Calculated properties

| crystal | space group | method | compression modulus [GPa] | observed |
|---|---|---|---|---|
| KH4C2PO6 | #4 | DFT (r2SCAN) | 20 | - |
| MgNi2O4 | #141 | r2SCAN+U | 168 | - |
| NiCoTe4 | P2/m | r2SCAN+rVV10 | 51 | - |
| Ta11Al4 | #10 | DFT (r2SCAN) | 185 | - |
| La2CuFeO6 | #31 | r2SCAN+U | 165 | - |
| SrNi2Si | Pmmn | r2SCAN+rVV10 | 81 | - |
| fluorite-type strontium difluoride | - | LAK | 79 | bulk modulus = 69.9 GPa (300 K, from single-crystal elastic constants) |
| Y6Cu5Al | #65 | DFT (r2SCAN) | 72 | - |
| La6TiGe2S14 | #143 | DFT (r2SCAN) | 64 | - |
| Nb3S4 | #164 | r2SCAN+rVV10 | 78 | - |
| β-lithium metatitanate | - | DFT (r2SCAN) | 119 | - |
| CoSc7Br12 | #148 | DFT (r2SCAN) | 25 | - |